[optB88-vdW] Li2PbGeTeS2Se [Cm, no. 8]: unit cell volume = 394.7 Å³, number of formula units Z = 2
[r2SCAN] Ag3Sn [Pm-3m]: unit cell volume = 75.45 Å³, number of atoms in the cell = 4
[HSE06] CdZn4S2Se3 [Imm2, no. 44]: unit cell volume = 458.0 Å³, number of formula units Z = 2, volume per atom = 22.90 Å³
[MS0] Sr2PdAg [R3m, no. 160]: unit cell volume (hexagonal axes, Z = 3) = 427.0 Å³
[r²SCAN+rVV10] La4AuPTe2 [P2/m, no. 10]: unit cell volume (Z = 1) = 249.7 Å³
[PET-OMat-S (machine-learned potential)] Ag2Ni3P [R-3m, no. 166]: unit cell volume (hexagonal axes, 18 atoms) = 236.2 Å³, volume per atom = 13.12 Å³
[PET-MAD-S 1.6+D3(BJ) (machine-learned potential)] MgCd2ZnTe4 [Pmm2, no. 25]: unit cell volume = 259.1 Å³, number of formula units Z = 1
[PBEsol] fcc palladium: unit cell volume = 58.08 Å³, number of atoms in the cell = 4, volume per atom = 14.52 Å³
[r2SCAN] ScNi2Ga [Fm-3m]: unit cell volume (16 atoms) = 214.6 Å³, volume per atom = 13.41 Å³
[r2SCAN] NaHfTe2 [R-3m]: unit cell volume (hexagonal axes) = 331.3 Å³, number of formula units Z = 3
[SevenNet-0 (machine-learned potential)] La3As2S [Immm, no. 71]: unit cell volume (12 atoms) = 337.3 Å³
[PBEsol] Hf4Al3C6 [P6_3/mmc, no. 194]: unit cell volume = 306.8 Å³, number of atoms in the cell = 26
[PET-OMAD-S (machine-learned potential)] Zn2SSe [P3m1, no. 156]: unit cell volume = 83.05 Å³, number of formula units Z = 1, volume per atom = 20.76 Å³
[PET-OMat-S (machine-learned potential)] Fe2Co3Ga [Cmmm, no. 65]: unit cell volume (Z = 2) = 140.1 Å³
[r2SCAN] CaZrPt [P4/nmm, no. 129]: unit cell volume = 153.8 Å³, number of atoms in the cell = 6
[PBEsol] Co2AuCuN [P4/mmm]: unit cell volume (5 atoms) = 55.03 Å³, volume per atom = 11.01 Å³
[optPBE-vdW] YSCl [Pmmn, no. 59]: unit cell volume (6 atoms) = 163.7 Å³, volume per atom = 27.29 Å³
[SevenNet-0 (machine-learned potential)] Ru2NiAl3 [P4/mmm]: unit cell volume (Z = 1) = 78.12 Å³
[r2SCAN] Ti4CN3 [Amm2, no. 38]: unit cell volume (Z = 2) = 159.9 Å³
[AM05] Hf6PdGa2 [P-62m, no. 189]: unit cell volume (9 atoms) = 172.7 Å³, volume per atom = 19.19 Å³
[PBEsol] Cu9Co2Sb [P-3m1] (remark: not the ground state): unit cell volume = 144.8 Å³, number of formula units Z = 1
[r²SCAN+rVV10] Ba2ZrMnO6 [P4/mmm] (remark: not the ground state): unit cell volume (10 atoms) = 131.8 Å³, volume per atom = 13.18 Å³
[MACE-MPA-0 (machine-learned potential)] Co2LiCuO8 [Immm]: unit cell volume = 234.4 Å³, number of atoms in the cell = 24
[PET-OMAD-S (machine-learned potential)] NaCu2LaP2 [P-3m1, no. 164]: unit cell volume (Z = 1) = 111.9 Å³, volume per atom = 18.64 Å³
[r2SCAN] Sr2CaSi6 [P6/mmm]: unit cell volume (Z = 1) = 197.4 Å³
[LDA] NaBa4B3N6 [Im-3m, no. 229]: unit cell volume = 471.0 Å³, number of formula units Z = 2, volume per atom = 16.82 Å³
[PET-OMat-S (machine-learned potential)] VCuCl2F [C2/m, no. 12]: unit cell volume (Z = 2) = 190.2 Å³
[HSE06] carbon dioxide [C2/m, no. 12]: unit cell volume = 723.7 Å³, number of formula units Z = 24
[mBEEF] Rb2WClI3Br2 [Cm]: unit cell volume (18 atoms) = 691.0 Å³, volume per atom = 38.39 Å³
[r²SCAN+rVV10] Y3CuSnSe7 [P6_3, no. 173]: unit cell volume (Z = 2) = 576.2 Å³
[PBEsol] CuCsClI [P4/mmm, no. 123]: unit cell volume = 154.7 Å³, number of atoms in the cell = 4
[PET-OMat-S (machine-learned potential)] Al4P2AsSb [P3m1, no. 156]: unit cell volume = 189.0 Å³, number of atoms in the cell = 8